DFT results

crystal	space group	system	theory	remark	result
orthorhombic ScNiCu	Cmcm	-	r²SCAN with the coupling to phonons	-	r2SCAN electronic specific heat coefficient γ, including any spin-orbit correction 6.47 mJ/(mol K²)
rhombohedral In4Al4PAs7	R3m	-	r2SCAN meta-GGA	-	volume 25.2 Å³ per atom
tetragonal LaMg12	I4/mmm	-	r2SCAN meta-GGA	-	La 5d PDOS at EF (states/eV/La atom) 1.14; La 4f PDOS at EF (states/eV/La atom) 0.082
monoclinic Ag2Ga2Se3S	C2	-	r²SCANh	-	calculated direct gap Eg^dir 1.69 eV; mass per unit volume 5.43 g/cm³; signed distance to the hull of all other phases (positive above) 2 meV per atom
Ta6CrFe5	Cmmm	-	r2SCAN meta-GGA	-	size of the spin moment per tantalum atom with spin-orbit interaction included 0.25 μB; size of the spin moment per iron atom with spin-orbit interaction included 1.45 μB; net spin magnetisation including spin-orbit coupling 4.09 μB per formula unit
tetragonal Sr2CaRh4Sb3	P-4m2	-	r2SCAN meta-GGA	-	Ca NQCC (absolute value) 3.03 MHz; highest zero-field quadrupole resonance frequency of the Ca nuclei 0.650 MHz
tetragonal Ag2WS4 (silver tungsten sulfide)	P-42m	-	r²SCAN+rVV10 and r²SCAN	signs depend on the cell's orientation	piezoelectric strain tensor component d14 7.4 pC/N; piezoelectric strain tensor component d36 5.7 pC/N
Tl3Bi2Cl9	P321	-	r²SCAN+rVV10	-	m*_DOS (electrons) 2.6 m0; NC (300 K) 1.1e+20 per cm³; energy of the next conduction band above the lowest one 0.00 eV; effective mass of a hole (m*h) 1.3 m0; mdh* 2.1 m0; NV (300 K) 7.6e+19 per cm³
La6Pd13Zn4	Im-3m	-	r2SCAN meta-GGA	-	high-energy cut-off of the phonon spectrum 24 meV
monoclinic Ba2SiS4 (barium thiosilicate)	P21/m	-	DFT (PBEsol)	-	electron band mass 0.90 m0
orthorhombic AgRhGeS4	Imma	electrons	r²SCAN with spin–orbit coupling	The undoped crystal's own electrons and holes change the coefficient by 10 μV/K or more up to 10¹⁸ per cm³ at 900 K, and the second set's often at heavier doping and lower temperature too. Those values hang on the gap, and on giving electrons and holes the same relaxation time. r2SCAN usually makes a gap too narrow. HSE06 gives these bands a gap of 1.52 eV	highest power factor normalised by the relaxation time at 300 K with a Seebeck coefficient of magnitude no less than 100 microvolts per K 15 ×10¹⁰ W/(m K² s)
monoclinic WTiSn2S8	C2/m	neutral S-site vacancy (next to 2 Sn and 1 Ti), 24-atom cell	HSE06 hybrid DFT	-	density of electronic states g(E) within roughly 0.4 eV on either side of the Fermi level 0.270 states/eV per atom
Mg3GaSn4	Pmmm	-	r2SCAN meta-GGA	-	volume 23.3 Å³ per atom
cubic NaBa4U3O12	Im-3m	-	r²SCAN+U	-	electron band mass 6.60 m0
triclinic AcB2O4Br	P-1	-	r2SCAN meta-GGA	-	average Ac Bader charge 2.36 e; average B Bader charge 2.43 e; average O Bader charge -1.62 e; average Br Bader charge -0.74 e
monoclinic RbAg2AuS2	C2/m	-0.8% biaxial strain in the (010) plane	DFT (PBEsol)	-	static dielectric constant κ 8.9
triclinic C18H14F4I2N2S2	P-1	-	r²SCAN+rVV10 shifted to the HSE06 gap	-	static refractive index n(0) 1.84; electronic contribution to the dielectric constant 3.37; RI at 589 nm 1.90; Δn(λ → ∞) 0.425; 589 nm birefringence 0.487; Abbe's number 19
VH2(110)/Gd2O3(110)	-	-	r²SCAN+rVV10	-	minimum distance across the interface d_min 1.93 Å; interface dipole 1.86 eV
cubic CaIn2O4 (calcium indate)	Fd-3m	-	a photodiode's simulation (drift-diffusion, with HSE06's gap and AMSET on r²SCAN's bands)	-	product of 3 dB bandwidth and QE 0.00 GHz; QE (λ = 355 nm) 0.00 %
tetragonal BaMg2PtIn	I4mm	-	r2SCAN meta-GGA	-	Ba 5d PDOS at EF (states/eV/Ba atom) 0.86; Pt 5d PDOS at EF (states/eV/Pt atom) 0.20; In 5s PDOS at EF (states/eV/In atom) 0.055; In 5p PDOS at EF (states/eV/In atom) 1.26
monoclinic TiNiAl5	Cm	-	r2SCAN meta-GGA	-	density of electronic states g(E) within roughly 0.4 eV on either side of the Fermi level 0.568 states/eV per atom
CeNi4Si	Cmmm	-	r2SCAN meta-GGA	-	formation enthalpy -0.56 eV/atom
hexagonal TbNb6Sn6 (0001)	P6/mmm	-	r2SCAN meta-GGA	-	WF 5.00 eV
hexagonal LaAu2	P6/mmm	-	r2SCAN meta-GGA	-	electron-phonon resistivity at 300 K 32.0 μΩ·cm